Sr6Sn2NF (Fm-3m, cubic); r2SCAN+rVV10; conventional cell volume: 1119 Å³; number of atoms in the cell: 40
AlB3P2As2 (P3m1, trigonal); r2SCAN meta-GGA; conventional cell volume: 117.1 Å³; number of formula units Z: 1
intermetallic ScRuPtSn (I-4m2, tetragonal); DFT-LDA; conventional cell volume: 129.2 Å³; number of atoms in the cell: 8
Ti7C2N5 (C2/m); PET-OMat-S (machine-learned potential); conventional cell volume (28 atoms): 273.9 Å³
Ga3Al2AsSb4 (R3m, rhombohedral); GGA-PBEsol; conventional cell volume (hexagonal axes): 829.4 Å³; number of atoms in the cell: 30
barium tantalum oxide (BaTaO3) (Pn-3, cubic); r2SCAN meta-GGA; conventional cell volume: 915.6 Å³; number of formula units Z: 12
vanadium gallium silicide (V6GaSi) (Pm-3, cubic); r2SCAN meta-GGA; conventional cell volume: 104.9 Å³; number of formula units Z: 1; volume per atom: 13.11 Å³
Ge2Te3Br4 (P-3m1, trigonal); rev-vdW-DF2; conventional cell volume (9 atoms): 282.8 Å³
aluminum bismuth phosphide (Al2BiP) (I-42d, tetragonal); HSE06+D3; conventional cell volume (Z = 4): 391.2 Å³
ZnGa2SiN4 (I-42m); r2SCAN meta-GGA; conventional cell volume: 172.5 Å³; number of atoms in the cell: 16
Ti2SiC (P63/mmc); r2SCAN meta-GGA; conventional cell volume (8 atoms): 102.9 Å³
intermetallic Ni2Ag3 (C2/m, monoclinic); PET-OMat-S (machine-learned potential); conventional cell volume (10 atoms): 148.7 Å³
CdB2PbO6 (R-3, rhombohedral); r2SCAN meta-GGA; conventional cell volume (hexagonal axes): 339.1 Å³; number of formula units Z: 3
D022 VNi3 (I4/mmm, tetragonal); HSE06 hybrid DFT; conventional cell volume (Z = 2): 86.08 Å³
lutetium magnesium chromium sulfide (Lu3Mg2CrS8) (R-3m, rhombohedral); r2SCAN meta-GGA; conventional cell volume (hexagonal axes): 936.2 Å³; number of formula units Z: 3
Cd(NO3)(OH) (P21/c); r2SCAN meta-GGA; conventional cell volume: 313.3 Å³; number of atoms in the cell: 28
scandium cobalt carbide (ScCoC2) (P4/nmm, tetragonal); r2SCAN meta-GGA; conventional cell volume: 79.96 Å³; number of atoms in the cell: 8
titanium manganese cobalt silicide (TiMn7Co16Si8) (Fm-3m, cubic); r2SCAN meta-GGA; conventional cell volume: 1407 Å³; number of atoms in the cell: 128
intermetallic Nb5W4Cr (P4/mmm, tetragonal); SevenNet-l3i5 (machine-learned potential); conventional cell volume: 167.6 Å³; number of formula units Z: 1
Co4GeSi3 (R3, rhombohedral); GGA-PBEsol; conventional cell volume (hexagonal axes, 24 atoms): 261.4 Å³
rock-salt HfN (Fm-3m); GGA-PBE; conventional cell volume (Z = 4): 93.79 Å³
TaSi2C3 (Cmc21); PET-OMat-S (machine-learned potential); conventional cell volume (24 atoms): 274.7 Å³
gallium tin iodide (Ga2SnI6) (R3, rhombohedral); r2SCAN+D3(BJ); conventional cell volume (hexagonal axes, Z = 3): 1093 Å³; volume per atom: 40.49 Å³
intermetallic RuAl2 (I4/mmm, tetragonal); MACE-MPA-0 (machine-learned potential); conventional cell volume (6 atoms): 82.72 Å³
Ba3LuSb2O9 (C2/m); r2SCAN meta-GGA; conventional cell volume (Z = 8): 1781 Å³
scandium zirconium oxide (Sc2ZrO) (P6_3/mmc, hexagonal); r2SCAN meta-GGA; conventional cell volume: 139.9 Å³; number of atoms in the cell: 8
magnesium tin nitride (MgSnN2) (Pna2_1, orthorhombic); r2SCAN meta-GGA; conventional cell volume: 222.7 Å³; number of atoms in the cell: 16
Pb2CPNIBr (Pm, monoclinic); GGA-PBEsol; conventional cell volume (Z = 2): 391.6 Å³
RhTe6Br3 (R-3c); r2SCAN+D4; conventional cell volume (hexagonal axes, Z = 6): 1877 Å³
tantalum vanadium molybdenum oxide (TaV2MoO6) (R3, rhombohedral); GGA-PBE; conventional cell volume (hexagonal axes, 30 atoms): 318.5 Å³; volume per atom: 10.62 Å³
ZnGeP2 (R3m, rhombohedral); r2SCAN meta-GGA; conventional cell volume (hexagonal axes): 240.7 Å³; number of atoms in the cell: 12
KNaLi4Ag2I8 (Cm, monoclinic); GGA-PBEsol; conventional cell volume: 1156 Å³; number of formula units Z: 2; volume per atom: 36.12 Å³